First-principles data

Crystal & Symmetry & System & Functional & Remark & Result \\
\hline
RuRh6Pt & P4/mmm & - & r²SCAN & metallic, and in good metals electrons carry most of the heat & Pugh's ratio B/G 1.77; longitudinal speed of sound 6.08 km s⁻¹; shear sound velocity 3.45 km s⁻¹; average speed of sound 3.84 km s⁻¹; Debye characteristic temperature 476 K; κL,min 1.3 W m⁻¹ K⁻¹ \\
monoclinic C7H7NO & P2_1/c, #14 & - & HSE06 & - & computed energy band gap 3.86 eV \\
Pd12Pt3In & P4/mmm & - & r²SCAN & - & ωp 4.40 eV; rms band velocity at the Fermi level 2.91 ×10⁵ m/s; figure of merit ρ0λ 9.52 ×10⁻¹⁶ Ω m²; minimum plasma energy ħω_p 3.53 eV; maximum plasma energy ħω_p 4.77 eV; figure of merit ρλ along the optimal transport axis 8.14 ×10⁻¹⁶ Ω m² \\
monoclinic Pb5SnS6 & C2/m, #12 & point defect V(Pb)× (site 3 of 3), 36-atom cell, μi = μi(pure element) & r²SCAN & doubtful & defect formation enthalpy ΔHf 1.76 eV \\
Fe2Co3Al & P-3m1 & - & r²SCAN & - & average volume per atom 11.4 Å^3/atom \\
Zn2SnSiP4 & I-4 & Sn on Zn's site, site 2a at 0 0 0 & r²SCAN with HSE06 band edges & - & no. of unpaired electrons for defect charge +2 0.00; no. of unpaired electrons for defect charge +1 1; no. of unpaired electrons for defect charge 0 0.00 \\
hexagonal La2I3Cl3 & P-6, #174 & - & r²SCAN & - & theoretical density 4.87 g/cm3; formation energy with respect to competing phases 24 meV atom⁻¹; cohesive energy (E_coh) 4.20 eV per atom \\
rhombohedral AuBiS2 & R-3m, #166 & +0.75% (0001) biaxial strain & HSE06 & without LO-TO splitting & ω_max(Γ) 387 1/cm \\
triclinic FeNi3Ir2 & P-1, #2 & - & r²SCAN & - & average volume per atom 12.2 Å^3/atom \\
ScZr4Zn5 & P4/mmm & - & r²SCAN & - & unscreened Drude plasma frequency ħω_p 2.41 eV; lowest principal unscreened plasma frequency 2.03 eV; energy of the lowest plasmon mode 14.91 eV; total solar absorptance of an opaque surface 46 %; T_vis of a 10 nm film 19 %; width of the hyperbolic frequency range 0.00 eV \\
monoclinic Bi2NiZrO6 & P2_1/c, #14 & - & r²SCAN+U & - & me* at 13° from the (100) plane normal 0.65 m0; electron effective mass along a direction 13° from [001] 0.84 m0; me*[010] 3.2 m0 \\
orthorhombic CaMgGe & Pnma, #62 & - & HSE06 + SOC & - & ratio of electrical conductivity to relaxation time at 300 K without doping 0.011 ×10¹⁸ per Ω m s; ratio of electrical conductivity to relaxation time at 600 K without doping 0.38 ×10¹⁸ per Ω m s; ratio of electrical conductivity to relaxation time at 900 K without doping 1.6 ×10¹⁸ per Ω m s \\
monoclinic Ag4SBr2 & P2_1/m, #11 & - & r²SCAN+rVV10 & - & average partial charge on silver by Bader partitioning 0.40 e; average partial charge on sulfur by Bader partitioning -0.69 e; average partial charge on bromine by Bader partitioning -0.46 e \\
tetragonal BaMgGa3 & I-4m2, #119 & - & mBEEF & - & average volume per atom 23.8 Å^3/atom \\
Li3MnTi2S6 & C2/m & - & r²SCAN + SOC & - & titanium orbital moment m_orb for the [1 0 0.15] spin direction -0.005 μ_B; μ_orb of Ti (spins ∥ b) -0.008 μ_B \\
Li2FeSiO4 & Pmn21 & at 600 K & r²SCAN+U & - & lattice thermal conductivity κL in the a direction 6.3 W m⁻¹ K⁻¹; κL,b 3.4 W m⁻¹ K⁻¹; κph ∥ c 4.1 W m⁻¹ K⁻¹ \\
orthorhombic Ga2TaBiO8 & Cmmm, #65 & constrained to the Ga2TaSbO8 lattice & r²SCAN & doubtful & ε∞ (isotropic average) 5.151; long-wavelength index of refraction (isotropic average) 2.270 \\
MgP4 & P21/c & - & r²SCAN + SOC & The undoped crystal's own electrons and holes change the coefficient by 10 μV/K or more up to 10¹⁹ per cm³ at 900 K, and the second set's often at heavier doping and lower temperature too. Those values hang on the gap, and on giving electrons and holes the same relaxation time. r2SCAN usually makes a gap too narrow. HSE06 gives these bands a gap of 1.20 eV & intrinsic Seebeck coefficient at 600 K -39 uV/K; intrinsic Seebeck coefficient at 900 K -35 uV/K \\
monoclinic Co5Pd2 & C2/m, #12 & - & PET-OMat-S (machine-learned potential) & - & formation energy 0.06 eV per atom \\
tetragonal K2YbMgBi2 & P-4m2, #115 & - & r²SCAN+rVV10 & - & K RMS displacement per axis at 0 K 0.070 angstrom; Yb RMS displacement per axis at 0 K 0.038 angstrom; Mg RMS displacement per axis at 0 K 0.065 angstrom; Bi RMS displacement per axis at 0 K 0.038 angstrom \\
Cu4InB6Se6 & R-3 & temperature: 400 & Boltzmann equation in r²SCAN & - & mean relative phonon linewidth at 400 K (BTE, r2SCAN) 6.13 % \\
monoclinic BaP2 & P2_1/c, #14 & hole transport & HSE06 + SOC & - & peak thermoelectric power factor per relaxation time at 300 K 13 ×10¹⁰ W/(m K² s); peak thermoelectric power factor per relaxation time at 600 K 35 ×10¹⁰ W/(m K² s); peak thermoelectric power factor per relaxation time at 900 K 50 ×10¹⁰ W/(m K² s) \\
alpha-Zr(SO4)2 & - & n-type carriers & HSE06 + SOC & - & thermopower S with 1e+18 carriers/cm³ at 900 K -767 uV/K; thermopower S with 1e+19 carriers/cm³ at 900 K -568 uV/K; thermopower S with 1e+20 carriers/cm³ at 900 K -370 uV/K; thermopower S with 1e+21 carriers/cm³ at 900 K -174 uV/K \\
tetragonal Sr4As2O & I4/mmm, #139 & - & r²SCAN+rVV10 & - & E_above_hull 0.0 meV atom⁻¹; cohesive energy (E_coh) 4.27 eV per atom; theoretical density 4.52 g/cm3 \\